Formula; Method; Remark; Result
largely disordered Hf3Au/a-Al2O3 interface, interfacial oxygen 2 nm⁻²; r²SCAN; a learned potential made the glass; "vacuum work function of the electrode cleaved from the insulator 3.862 eV; W_sep (unrelaxed) 3.759 J/m^2"
crystalline MoYC2/a-ZrO2 interface; r²SCAN; a learned potential made the glass; "vacuum work function of the electrode cleaved from the insulator 3.571 eV; W_sep (unrelaxed) 3.386 J/m^2"
RuW/a-ZrO2 interface; r²SCAN; a learned potential made the glass; "vacuum work function of the electrode cleaved from the insulator 4.356 eV; W_sep (unrelaxed) 2.618 J/m^2"
FeNb/a-ZrO2 interface; r²SCAN; a learned potential made the glass; "vacuum work function of the electrode cleaved from the insulator 3.814 eV; W_sep (unrelaxed) 3.071 J/m^2"
Be3Ir on amorphous HfO2; r²SCAN; a learned potential made the glass; "vacuum work function of the electrode cleaved from the insulator 3.94 eV; W_sep (unrelaxed) 3.76 J/m^2"
Co3Ca/a-ZrO2 interface; r²SCAN; a learned potential made the glass; "vacuum work function of the electrode cleaved from the insulator 2.849 eV; W_sep (unrelaxed) 2.822 J/m^2"
crystalline RuW/a-ZrO2 interface, interfacial oxygen 2 nm⁻²; r²SCAN; a learned potential made the glass; "vacuum work function of the electrode cleaved from the insulator 5.099 eV; W_sep (unrelaxed) 2.997 J/m^2"
largely disordered BaLa/a-ZrO2 interface; r²SCAN; a learned potential made the glass; "vacuum work function of the electrode cleaved from the insulator 2.550 eV; W_sep (unrelaxed) 3.973 J/m^2"
largely disordered BeMo/a-ZrO2 interface, interfacial oxygen 2 nm⁻²; r²SCAN; a learned potential made the glass; "vacuum work function of the electrode cleaved from the insulator 4.391 eV; W_sep (unrelaxed) 2.800 J/m^2"
crystalline Ti3ZrN4 on amorphous ZrO2 with 7 O/nm² between them; r²SCAN; a learned potential made the glass; vacuum work function of the electrode cleaved from the insulator 5.435 eV
crystalline Hf3NbN4/a-ZrO2 interface; r²SCAN; a learned potential made the glass; "vacuum work function of the electrode cleaved from the insulator 2.708 eV; W_sep (unrelaxed) 2.933 J/m^2"
largely disordered Pb/a-Al2O3 interface, interfacial oxygen 4.5 nm⁻²; r²SCAN; a learned potential made the glass; vacuum work function of the electrode cleaved from the insulator 4.703 eV